Computed values

DFT-HSE06 gives N_O-Cu_i in α-alumina a binding energy (positive if they attract) (N_O(+1) + Cu_i(+2) → N_O–Cu_i(+3)) of 0.12 eV, a binding energy (positive if they attract) (N_O(0) + Cu_i(+2) → N_O–Cu_i(+2)) of 0.76 eV, a binding energy (positive if they attract) (N_O(0) + Cu_i(+1) → N_O–Cu_i(+1)) of 1.94 eV and a binding energy (positive if they attract) (N_O(-1) + Cu_i(+1) → N_O–Cu_i(0)) of 1.07 eV.
DFT-r2SCAN gives N_B-H_i in h-boron nitride (remark: the host may rearrange around N_B(-1)) a binding energy (positive if they attract) (N_B(-1) + H_i(-1) → N_B–H_i(-2)) of 1.61 eV.
PBE0 predicts that C_Si-K_i in alpha-quartz silica has a binding energy (positive if they attract) (C_Si(+1) + K_i(+1) → C_Si–K_i(+2)) of 0.09 eV and a binding energy (positive if they attract) (C_Si(0) + K_i(+1) → C_Si–K_i(+1)) of 0.25 eV.
DFT-r2SCAN gives Ca on Zr's site next to Y on Zr's site in monoclinic ZrO2 [P21/c] a binding energy (positive if they attract) (Ca_Zr(-2) + Y_Zr(-1) → Ca_Zr–Y_Zr(-3)) of -0.31 eV.
DFT-r2SCAN predicts that P_Ge-V_Ge in alpha-quartz germanium dioxide (remark: the host may rearrange around P_Ge–v_Ge(0); P_Ge–v_Ge can rearrange into a lower defect; v_Ge can rearrange into a lower defect) has a binding energy (positive if they attract) (P_Ge(+1) + v_Ge(-1) → P_Ge–v_Ge(0)) of 1.96 eV.
PBE0 gives Si on Ga's site next to a vacancy of O in beta-Ga2O3 [C2/m] a binding energy (positive if they attract) (Si_Ga(+1) + v_O(0) → Si_Ga–v_O(+1)) of -1.07 eV.
DFT-HSE06 predicts that a vacancy of Ga next to interstitial H in InGaZnO4 [P2/m] (an ordered alloy) (remark: v_Ga can rearrange into a lower defect) has a binding energy (positive if they attract) (Fermi level at the conduction band's bottom) of 2.71 eV.
DFT-HSE06 gives B_Si-C_Si in diamond cubic silicon [#227] a binding energy (positive if they attract) (Fermi level at the valence band's top) of -0.75 eV, a binding energy (positive if they attract) (Fermi level at mid-gap) of -0.75 eV, a binding energy (positive if they attract) (Fermi level at the conduction band's bottom) of -0.75 eV and a binding energy (positive if they attract) (between neutral defects) of -0.75 eV.
DFT-HSE06 predicts that Al_Si-Si_N in beta-silicon nitride [#176] has a binding energy (positive if they attract) (Al_Si(0) + Si_N(+2) → Al_Si–Si_N(+2)) of 2.75 eV, a binding energy (positive if they attract) (Al_Si(-1) + Si_N(+1) → Al_Si–Si_N(0)) of -0.04 eV and a binding energy (positive if they attract) (Al_Si(-1) + Si_N(-1) → Al_Si–Si_N(-2)) of -1.01 eV.
DFT-r2SCAN predicts that In on Ge's site next to S on Ge's site in diamond-cubic Ge [Fd-3m] has a binding energy (positive if they attract) (In_Ge(-1) + S_Ge(+2) → In_Ge–S_Ge(+1)) of 1.27 eV.
DFT-HSE06 gives S_O-W_Hf in monoclinic hafnium oxide [#14] (remark: S_O–W_Hf(+8) may not be converged; the host may rearrange around S_O–W_Hf(+8); the host may rearrange around S_O(+6); S_O(+6) may not be converged; a level of S_O–W_Hf may be missing) a binding energy (positive if they attract) (S_O(+6) + W_Hf(+2) → S_O–W_Hf(+8)) of -2.05 eV.
DFT-HSE06 predicts that B_Ga-Ga_i in wurtzite gallium nitride (remark: the host may rearrange around B_Ga–Ga_i(-1)) has a binding energy (positive if they attract) (Fermi level at the conduction band's bottom) of 3.71 eV.